formula & symmetry & method & hole polaron binding energy (Fröhlich model) [meV] & Fröhlich binding energy for electrons [meV] \\
\hline
MgCdZn2Te4 & No. 121 & DFT (r2SCAN) & 18 & 9 \\
NaHg2O2I & No. 180 & DFT (r2SCAN) & 82 & 40 \\
chalcopyrite cadmium tin phosphide & - & DFT (r2SCAN) & 8 & 4 \\
CdSiP2 & I-42d & DFT (r2SCAN) & 10 & 10 \\